Calculated properties

Sc₆SbO₁₂ in R-3, rhombohedral, 121Sb nuclear gamma resonance (NGR) spectrum by r2SCAN → isomer shift against InSb (Sb) 8.35 mm/s, quadrupole coupling (Sb) -2.57 mm/s, field gradient Vzz (Sb) 5.86 ×10²¹ V/m², field gradient's asymmetry (Sb) 0.00
Ca5Sb2As in Pnma, 121Sb Mössbauer spectrum by r2SCAN+rVV10 → isomer shift against InSb (Sb) 1.57 mm/s, quadrupole coupling (Sb) -1.52 mm/s, field gradient Vzz (Sb) 3.47 ×10²¹ V/m², field gradient's asymmetry (Sb) 0.67
AuSbCl₆ in P-1, triclinic, 121Sb nuclear gamma resonance (NGR) spectrum by r2SCAN+rVV10 → isomer shift against InSb (Sb) 2.88 mm/s, quadrupole coupling (Sb) -7.06 mm/s, field gradient Vzz (Sb) 16.1 ×10²¹ V/m², field gradient's asymmetry (Sb) 0.04
La₆GeSb₂S₃ in C2/m, monoclinic, 121Sb nuclear gamma resonance (NGR) spectrum by r2SCAN+rVV10 → isomer shift against InSb (Sb) 1.12 mm/s, quadrupole coupling (Sb) -0.90 mm/s, field gradient Vzz (Sb) 2.04 ×10²¹ V/m², field gradient's asymmetry (Sb) 0.67
BaScAu₂Sb₂ in P-3m1, trigonal, 121Sb nuclear gamma resonance (NGR) spectrum by r2SCAN+rVV10 → isomer shift against InSb (Sb) 1.07 mm/s, quadrupole coupling (Sb) 3.96 mm/s, field gradient Vzz (Sb) -9.04 ×10²¹ V/m², field gradient's asymmetry (Sb) 0.00
Ag₃SbI₂Cl₆ in C2/m, monoclinic, 121Sb nuclear gamma resonance (NGR) spectrum by r2SCAN+rVV10 → isomer shift against InSb (Sb) 2.19 mm/s, quadrupole coupling (Sb) -0.48 mm/s, field gradient Vzz (Sb) 1.08 ×10²¹ V/m², field gradient's asymmetry (Sb) 0.46
Ba₂SbTe₅ in I4mm, tetragonal, 121Sb nuclear gamma resonance (NGR) spectrum by r2SCAN+rVV10 → isomer shift against InSb (Sb) -3.42 mm/s, quadrupole coupling (Sb) -6.71 mm/s, field gradient Vzz (Sb) 15.3 ×10²¹ V/m², field gradient's asymmetry (Sb) 0.00
K₃Sc₂SbTe₆ in C2/m, monoclinic, 121Sb nuclear gamma resonance (NGR) spectrum by r2SCAN+rVV10 → isomer shift against InSb (Sb) -6.97 mm/s, quadrupole coupling (Sb) 1.40 mm/s, field gradient Vzz (Sb) -3.20 ×10²¹ V/m², field gradient's asymmetry (Sb) 0.02
CaLaSb in I4/mmm, tetragonal, 121Sb nuclear gamma resonance (NGR) spectrum by r2SCAN+rVV10 → isomer shift against InSb (Sb) 1.59 mm/s
BiHgSbS₄ in C2/m, monoclinic, 121Sb nuclear gamma resonance (NGR) spectrum by r2SCAN+rVV10 → isomer shift against InSb (Sb) -6.93 mm/s, quadrupole coupling (Sb) 9.03 mm/s, field gradient Vzz (Sb) -20.6 ×10²¹ V/m², field gradient's asymmetry (Sb) 0.03
Ca₂ZnSbAs in P2₁/m, monoclinic, 121Sb nuclear gamma resonance (NGR) spectrum by r2SCAN+rVV10 → isomer shift against InSb (Sb) 1.14 mm/s, quadrupole coupling (Sb) 2.01 mm/s, field gradient Vzz (Sb) 4.58 ×10²¹ V/m², field gradient's asymmetry (Sb) 0.99
BaNiCuSb₂ in I-4m2, tetragonal, 121Sb nuclear gamma resonance (NGR) spectrum by r2SCAN → isomer shift against InSb (Sb) 0.69 mm/s, quadrupole coupling (Sb) -10.10 mm/s, field gradient Vzz (Sb) 23.0 ×10²¹ V/m², field gradient's asymmetry (Sb) 0.10